Computed values

[r2SCAN+U shifted to the HSE06 gap] Fr₂TlVF₆ (space group R3̄m): static index of refraction (electronic only) = 1.64, electronic dielectric constant = 2.68, refractive index at 589 nm = 1.65, Vd = 56, photon energy at which the direct absorption coefficient reaches 1 μm⁻¹ = 5.47 eV, calculated absorption edge offset above Eg = 1.79 eV
[HSE06+D3(BJ)] In₃GaTe₄I₄ (space group P1): directionally averaged hole effective mass (harmonic mean) = 0.390 mₑ, Hill-averaged shear modulus GH = 9.91 GPa, isotropic Young's modulus in the Voigt–Reuss–Hill (VRH) scheme = 25.29 GPa, highest Γ-point phonon frequency of the simulation cell = 241.6 1/cm, mixing enthalpy with respect to C2/m InTeI and C2/m GaTeI = 4.051 meV per atom, ν_VRH = 0.275
[r2SCAN] Sr₃Pd₄Ga₂ (space group C2/m): calculated bandgap energy = 0.00 eV
[PBEsol with spin–orbit coupling] Sc₂MgIr₄In (space group P4/mmm): Drude plasma frequency = 4.5 eV, RMS Fermi speed = 0.63 ×10⁶ m/s, ħω_ln = 15 meV, Allen–Dynes root-mean-square phonon frequency ω2 = 20 meV, λ⟨(ħω)²⟩ = 56 meV², median phonon energy weighted by α²F(ω)/ω = 14 meV
[r2SCAN] Sr2Cu3ZnSn4 (space group P-4m2): reflectance dip wavelength = 570 nm, minimum reflectance of the dip = 39 %
[r2SCAN] Ba₃PbTa₂O₉ (space group P3̄m1): mean atomic volume = 15.9 A^3/atom
[r2SCAN] Hf₂ZrRhAu₂Al₃ (space group Amm2), neutral Hf_Al (site 2 of 2), 36-atom cell: electronic density of states near the Fermi level (within about 0.4 eV) = 0.449 states/eV per atom
[r2SCAN with HSE06 band edges] α-diterbium trisulfide, Y_Tb, site 4c at 0.01 0.25 0.19, in the growth that favours it most: ΔHf (EF = E_VBM + Eg/2) = -0.01 eV
[BEEF-vdW] Ti2Bi (space group I4/mmm), (100) surface, 8.1 Å film (remark: doubtful: the cells may differ in a second way, such as a distortion that only some of them made, so their differences needn't come from the stated change): work function = 4.19 eV
[r2SCAN] Hf2RhIn (space group P4/mmm): density of states at the Fermi level = 0.67 per eV per atom
[r2SCAN] Li₂BaP₂O₇ (space group C2/c): ΔHf = -2.77 eV/atom
[r2SCAN] Li₂Sn(OH)₆ (lithium hexahydroxostannate) (space group P2₁/c): elastic shear modulus = 26.0 GPa, E = 65.8 GPa, Poisson's coefficient ν = 0.26, mass per unit volume = 3.07 g cm⁻³, bulk modulus B = 46.0 GPa, universal elastic anisotropy index = 0.43